DFT results

Crystal & Space group & Case & Theory & Ideal tensile strength along the c axis [GPa] & Critical tensile strain εc at peak stress [%] \\
\hline
U2PdGa3 & P6/mmm & along: 0 0 1 & DFT (r2SCAN) & 10.26 & 26 \\